First-principles data

Task: estimate the r2SCAN with HSE06 band edges result for nickel substituting for antimony (Ni_Sb) in cubic AgSbF₆ (silver hexafluoroantimonate) in Ia3̄ (remark: further charges may be stable).
Answer: number of unpaired electrons in the 0 charge state 1, number of unpaired electrons in the -1 charge state 0.00, number of unpaired electrons in the -2 charge state 1 and number of unpaired electrons in the -3 charge state 2